Simulation summary

When trigonal ArAs2 (space group P-3m1) is calculated with r²SCAN+D4, the volume of the unit cell is 91.92 Å³ and the number of atoms in the cell is 3.
We ran r2SCAN meta-GGA on trigonal LiY3Br2 (space group P-3m1) and found that its volume of the unit cell (Z = 1) is 160.7 Å³.
We ran r2SCAN meta-GGA on V9Ir (space group C2/m) and found that its volume of the unit cell is 265.4 Å³, its number of atoms in the cell is 20 and its volume per atom is 13.27 Å³.
When cubic UNi2In (space group Fm-3m) is calculated with r2SCAN meta-GGA, the volume of the unit cell is 264.9 Å³, the number of atoms in the cell is 16 and the volume per atom is 16.55 Å³.
We ran DFT (PBEsol) on trigonal TaSnSi (space group P3212) and found that its volume of the unit cell (9 atoms) is 155.6 Å³.
When cubic AgNiCrF6 (space group F-43m) is calculated with r²SCAN+U, the volume of the unit cell (36 atoms) is 471.6 Å³.
We ran r2SCAN meta-GGA on YCuAu4Ga2 (space group R-3m) and found that its volume of the unit cell (hexagonal axes) is 433.4 Å³ and its number of atoms in the cell is 24.
When trigonal Ti2MnCN2 (space group P3m1) is calculated with DFT (PBEsol), the volume of the unit cell is 54.07 Å³ and the number of formula units Z is 1.
When Sr2TiSnO6 (space group I4/m) is calculated with SOGGA, the volume of the unit cell (20 atoms) is 249.2 Å³.
When triclinic Au2HfS3 (space group P1) is calculated with r²SCAN+rVV10, the volume of the unit cell is 1536 Å³ and the number of atoms in the cell is 72.
When orthorhombic SrNiAl2 (space group Cmcm) is calculated with r2SCAN meta-GGA, the volume of the unit cell (Z = 4) is 333.6 Å³.
We ran HSE06 hybrid DFT on ErAuZn4 (space group F-43m) (remark: doubtful) and found that its volume of the unit cell is 416.4 Å³ and its number of formula units Z is 4.